Simulation summary

In6AsSb5 (Cm) by PBE+D3 -> cell volume V 834.7 Å³, number of atoms in the cell 24
Ag3ZnF6 (P2_1/c) by r²SCAN+rVV10 -> unit cell volume 265.2 Å³, number of formula units Z 2
zinc-blende CdTe (F-43m) by LDA -> volume of the conventional unit cell 268.4 Å³, number of formula units Z 4
AlZr3N5 (Amm2) by r2SCAN -> unit cell volume 881.3 Å³, number of atoms in the cell 72
Zr2NiRh (Amm2) by r2SCAN -> conventional cell volume 139.3 Å³, number of formula units Z 2
wurtzite InAs (P6_3mc) by PBE+D3(BJ) -> unit cell volume 114.3 Å³, number of formula units Z 2
CaRu2IrB2 (Cmmm) by r2SCAN -> unit-cell volume 157.8 Å³, number of formula units Z 2
Rh2AuZn3 (Cmmm) by r2SCAN -> unit cell volume 167.3 Å³, number of atoms in the cell 12